TaNiTe2 (Pmna) by r2SCAN+rVV10 -> ΔE_hull 0.0 meV atom⁻¹, energy of cohesion 4.98 eV per atom, DOS(E_F) 0.41 per eV per atom, band value of the electronic specific heat coefficient 3.92 mJ/(mol K²), D_calc 9.07 g/cm3, formation enthalpy with spin-orbit coupling -0.413 eV per atom
La2MgPd3Sb4 (P-4m2) by r2SCAN -> ΔE_hull 75 meV atom⁻¹, energy of cohesion 4.12 eV per atom, DOS(E_F) 0.28 per eV per atom, band value of the electronic specific heat coefficient 6.7 mJ/(mol K²), D_calc 7.76 g/cm3, formation enthalpy with spin-orbit coupling -0.906 eV per atom
La2Pd4GeSb3 (P-4m2) by r2SCAN -> ΔE_hull 6 meV atom⁻¹, energy of cohesion 4.53 eV per atom, DOS(E_F) 0.41 per eV per atom, band value of the electronic specific heat coefficient 9.7 mJ/(mol K²), D_calc 8.59 g/cm3, formation enthalpy with spin-orbit coupling -0.945 eV per atom
Pd5Sb (C2/m) by r2SCAN -> ΔE_hull 11 meV atom⁻¹, energy of cohesion 4.15 eV per atom, DOS(E_F) 0.49 per eV per atom, band value of the electronic specific heat coefficient 6.96 mJ/(mol K²), D_calc 11.53 g/cm3, formation enthalpy with spin-orbit coupling -0.298 eV per atom